Task: estimate the r²SCAN result for hexagonal Cr5Ge3C (#193).
Answer: volume 13.0 Å³/atom